Computed values

crystal, symmetry, case, method, remark, result
LaRh2Sn2, I4/mmm, -, DFT-r2SCAN, -, formation energy from the elements -0.8 eV atom⁻¹
Sc3Hf2NbN6, C2/m, -, DFT-r2SCAN, -, Sc 3d partial density of states at the Fermi level per eV per Sc atom 0.25; Hf 5d partial density of states at the Fermi level per eV per Hf atom 0.29; Nb 4d partial density of states at the Fermi level per eV per Nb atom 1.65; N 2p partial density of states at the Fermi level per eV per N atom 0.12
triclinic CaHPO4, P1, -, DFT-r2SCAN, signs depend on the cell's orientation, piezoelectric strain constant d31 -0.4 pC/N; piezoelectric strain constant d32 0.1 pC/N; piezoelectric strain constant d33 2.4 pC/N; piezoelectric strain constant d34 -0.1 pC/N; piezoelectric strain constant d35 -0.7 pC/N; piezoelectric strain constant d36 -1.1 pC/N
CrAu4, I4/m, "(121) face, CrAu4 termination above CrAu4", DFT-r2SCAN, -, WF 5.0 eV
PdAg8Au3, P2/m, -, DFT-r2SCAN, -, real part of the relative permittivity at 633 nm -13; ε2 at 633 nm 6.0
C15 CeAl2, -, -, DFT-r2SCAN, -, volume-normalized absorption cross section of a small nanosphere in water (400–700 nm) 14 μm²/μm³; volume-normalized absorption cross section of a small nanosphere in water (700–1350 nm) 4.7 μm²/μm³
CuS2, C2/m, -, DFT-r2SCAN, -, elastic constant C46 2.4 GPa
YZrPSe, R3m, -, DFT-r2SCAN, -, plasma frequency 2.15 eV; Fermi-surface rms average of vF 3.66 ×10⁵ m/s; electrical resistivity times electron MFP 44.2 ×10⁻¹⁶ Ω m²; lowest plasma frequency ωp 1.37 eV; maximum plasma frequency 2.45 eV; resistivity–mean free path product along the best axis 35.4 ×10⁻¹⁶ Ω m²
C4H5O3F3, P-1, -, r2SCAN+rVV10, -, energy separation between the two highest valence bands 0.16 eV
ScAg2, I4/mmm, -, DFT-r2SCAN, -, formation energy from the elements -0.3 eV atom⁻¹
NbVO4, I4_1md, -, r2SCAN+U, -, electric field gradient (EFG) Vzz at niobium nuclei -2.65 ×10²¹ V/m²; Nb-site field-gradient asymmetry parameter 0.63; Nb quadrupolar coupling constant CQ (absolute value) 20.5 MHz; highest pure quadrupole resonance frequency of niobium 3.30 MHz; electric field gradient (EFG) Vzz at vanadium nuclei -6.60 ×10²¹ V/m²; V-site field-gradient asymmetry parameter 0.49
Sr3Ag2In4, C2/m, -, DFT-r2SCAN, -, electron–phonon coupling constant λ 0.34; proportion of the total e-ph coupling strength λ carried by the three lowest-lying branches 21 %; critical temperature for superconductivity 0.00 K; Tc (anisotropic) 0.00 K; phonon-enhanced Sommerfeld coefficient 13 mJ/(K² mol of formula units); N_↑(EF) + N_↓(EF) 0.44 per eV per atom